First-principles data

formula & symmetry & theory & result \\
\hline
KCuZnTe2 & Pnma, orthorhombic & r²SCAN & cell volume V (Z = 4) 530.4 Å³ \\
Ba(BrO3)2 & C2/c, monoclinic & r²SCAN+rVV10 & cell volume V 619.9 Å³; number of formula units Z 4 \\
B2NP & I-42d, tetragonal & LDA & cell volume V 133.2 Å³; number of formula units Z 4 \\
WAl3 & I4/mmm, tetragonal & GGA-PBEsol & cell volume V (8 atoms) 119.7 Å³ \\
RbSrCl3 & Pnma, orthorhombic & GGA-PBEsol & cell volume V (Z = 4) 650.8 Å³ \\
CsZnSb2 & P2_1/c, monoclinic & r²SCAN & cell volume V (Z = 4) 609.3 Å³ \\
YTe5 & Cmcm, orthorhombic & r²SCAN+D4 & cell volume V (Z = 4) 876.5 Å³ \\
La3CI6 & P-1, triclinic & r²SCANh & cell volume V (20 atoms) 823.2 Å³ \\
Zr2Nb2Rh & I4/mmm, tetragonal & r²SCAN & cell volume V 186.7 Å³; number of formula units Z 2 \\
MnFeAu4Ag12 & P-1, triclinic & MACE-MPA-0 (machine-learned potential) & cell volume V (18 atoms) 316.8 Å³ \\
SnTe & Fmmm & r²SCAN+rVV10 & cell volume V 521.2 Å³; number of formula units Z 8 \\
SrTiIrAl & F-43m & vdW-DF-cx & cell volume V (Z = 4) 286.4 Å³ \\
Sr2Bi2O5 & P2_1/m, monoclinic & r²SCANh & cell volume V (18 atoms) 339.5 Å³; volume per atom 18.86 Å³ \\
PtAuAl2 & Fm-3m, cubic & r²SCAN & cell volume V (Z = 4) 242.0 Å³ \\
In2GaAlSb4 & Cm, monoclinic & GGA-PBE & cell volume V (16 atoms) 530.3 Å³ \\
3R-NbSe2 & R3m, rhombohedral & vdW-DF-cx & cell volume V (hexagonal axes) 191.9 Å³; number of atoms in the cell 9 \\
BaSrCa2Bi2O & I4mm, tetragonal & MS2 & cell volume V 421.2 Å³; number of atoms in the cell 14 \\
TaMnSi & P-62m, hexagonal & GGA-PBE & cell volume V (Z = 3) 124.3 Å³; volume per atom 13.81 Å³ \\
alpha-Ti2Be17 & - & r²SCAN & cell volume V (hexagonal axes) 499.3 Å³; number of atoms in the cell 57; volume per atom 8.760 Å³ \\
wurtzite CuI & P63mc & PBEsol+U & cell volume V 105.8 Å³; number of atoms in the cell 4; volume per atom 26.46 Å³ \\
Hf2N2Te & P4_2/nmc, tetragonal & r²SCAN & cell volume V 191.4 Å³; number of atoms in the cell 10 \\
MgMn(CO3)2 & P2/c & r²SCAN+U & cell volume V 196.4 Å³; number of atoms in the cell 20; volume per atom 9.820 Å³ \\
cubic perovskite AgZnF3 & - & r²SCAN+rVV10 & cell volume V 62.30 Å³; number of formula units Z 1; volume per atom 12.46 Å³ \\
BaMn2F6 & P-31m, trigonal & r²SCAN & cell volume V 149.2 Å³; number of atoms in the cell 9; volume per atom 16.58 Å³ \\
GdPS4 & I4_1/acd, tetragonal & r²SCAN & cell volume V 2240 Å³; number of atoms in the cell 96 \\
Pt2CuZn & Pmmm & TM & cell volume V (Z = 1) 54.38 Å³ \\
Ir3Co & P-6m2, hexagonal & r²SCAN & cell volume V 54.23 Å³; number of formula units Z 1 \\
TaNbCo & P4/nbm, tetragonal & GGA-PBEsol & cell volume V 361.8 Å³; number of formula units Z 8 \\
C3H6O & P2_1/c, monoclinic & r²SCAN+D3(BJ) & cell volume V (40 atoms) 326.4 Å³ \\
Bi2AlRhO6 & R3, rhombohedral & HSE & cell volume V (hexagonal axes, 30 atoms) 352.2 Å³ \\
Hf2Zr2TiO10 & R3m, rhombohedral & GGA-PBEsol & cell volume V (hexagonal axes, 45 atoms) 467.3 Å³; volume per atom 10.38 Å³ \\
Sc2Fe & P-1, triclinic & r²SCAN & cell volume V (Z = 2) 119.0 Å³ \\